Computed values

Crystal; Space group; Theory; Real part of the relative permittivity at 633 nm; Imaginary relative permittivity (2nk) at 633 nm
tetragonal ScRuSb2; P4/nmm; r²SCAN; -2.6; 19
orthorhombic Ba3Ga2Si3; Cmcm; r²SCAN; 4.3; 12
orthorhombic BaSn; Cmcm; r²SCAN; 8.9; 16
tetragonal NiPdCuGa; I-4m2; r²SCAN; -6.4; 16
V2W3Cr2; R-3m; r²SCAN; 3.2; 29
cubic Ti3IrAl2N; Fd-3m; r²SCAN; -2.9; 17
trigonal Ni3AlSi2; P-3m1; r²SCAN; -2.8; 21
cubic MgZrRhPt; F-43m; r²SCAN; 1.0; 9.2
tetragonal SrRhPdP2; I-4m2; r²SCAN; -0.90; 12
La2NiSi2; C2/m; r²SCAN; 4.5; 16
monoclinic La3Au2In4; C2/m; r²SCAN; 0.78; 23
rhombohedral MgAg6Zn8; R-3; r²SCAN; -22; 16
tetragonal ScTaSbO6; P42nm; r²SCAN; 6.2; 3.6
Y4PdZn2Al; R-3m; r²SCAN; 1.1; 16
SrIr2SnSb; P4/nmm; r²SCAN; -1.3; 12
tetragonal Y2MgSn2; P4/mbm; r²SCAN; 5.4; 23
hexagonal Mg2Pt3Ge; P63/mmc; r²SCAN; -3.0; 19
Rh2ZnIn2; Immm; r²SCAN; -5.3; 14
LaPdBi; P63mc; r2SCAN+rVV10; 16; 29
rhombohedral Cu3Rh3Se8; R-3m; r²SCAN; 6.4; 13
tetragonal LaAgZnGe2; I-4m2; r²SCAN; 4.8; 17
YAuAl3; Pnma; r²SCAN; 3.4; 29
monoclinic Ca2Pt2Ga3Sn; Cm; r²SCAN; -1.4; 16
tetragonal Ti8Bi; I4/mmm; r²SCAN; -1.7; 20
cubic Mg2RhIr; Fm-3m; r²SCAN; -8.2; 9.1
monoclinic MgGa2Al3; C2/m; r²SCAN; -50; 28
hexagonal Th5Pb3; P63/mcm; r²SCAN; 0.14; 23
cubic TiNbMoAl; F-43m; r²SCAN; 3.9; 23
monoclinic SrZn3Ga2; C2/m; r²SCAN; -2.5; 24
tetragonal LaZn2Al6; P4/mmm; r²SCAN; -19; 43
orthorhombic BaMgAs2; Fmm2; r2SCAN+rVV10; 7.4; 2.9
orthorhombic Ca3La3Au4; Amm2; r²SCAN; -9.5; 12